Calculated properties

When L12 CrPd3 is calculated with HSEsol (remark: not the ground state), the unit-cell volume is 57.90 Å³ and the number of formula units Z is 1.
When orthorhombic In3Ga2AlP6 (C222) is calculated with GFN1-xTB (tight binding), the unit cell volume is 573.5 Å³, the number of atoms in the cell is 24 and the volume per atom is 23.90 Å³.
When rhombohedral NaLa2BiSeS (R3m) is calculated with rev-vdW-DF2, the unit-cell volume (hexagonal axes, Z = 3) is 582.7 Å³.
When stannite-type CuZn2GaS4 is calculated with r2SCAN+rVV10, the conventional cell volume is 301.6 Å³ and the number of atoms in the cell is 16.
We ran PET-OMat-S (machine-learned potential) on rhombohedral PbZnSeTe (R3m) and found that its cell volume (hexagonal axes) is 351.1 Å³, its number of atoms in the cell is 12 and its volume per atom is 29.26 Å³.
When TaNbSiGe (Pmm2) is calculated with PBE, the volume of the unit cell is 133.6 Å³ and the number of atoms in the cell is 8.
We ran r²SCAN on trigonal CoZnSn2 (P-3m1) and found that its unit cell volume is 74.96 Å³ and its number of formula units Z is 1.
When GaAlN2 (Cm) is calculated with SevenNet-0 (machine-learned potential), the conventional cell volume is 178.5 Å³ and the number of formula units Z is 4.
We ran PET-OMat-S (machine-learned potential) on ScAuIn (P63/mmc) and found that its unit cell volume is 124.1 Å³ and its number of atoms in the cell is 6.
When monoclinic K2Li2ThO4 (C2/m) is calculated with MACE-MPA-0 (machine-learned potential), the volume of the unit cell is 292.3 Å³ and the number of atoms in the cell is 18.
We ran PBE on rhombohedral KS3Br (R3m) and found that its volume of the unit cell (hexagonal axes, 15 atoms) is 505.0 Å³.
When beta-HgS is calculated with PBEsol, the unit cell volume is 204.2 Å³ and the number of atoms in the cell is 8.
We ran r2SCAN+rVV10 on monoclinic Pb7Bi4Se13 (C2/m) and found that its unit-cell volume is 1398 Å³ and its number of formula units Z is 2.
When cubic NbAgCo4 (F-43m) is calculated with r²SCAN (remark: doubtful), the volume of the unit cell (24 atoms) is 308.6 Å³ and the volume per atom is 12.86 Å³.
When GaSbSe3 (R3m) is calculated with r2SCAN+rVV10, the volume of the conventional unit cell (hexagonal axes, Z = 3) is 396.0 Å³.
We ran PBEsol on stannite Ag2ZnSnS4 and found that its unit cell volume is 357.8 Å³, its number of formula units Z is 2 and its volume per atom is 22.37 Å³.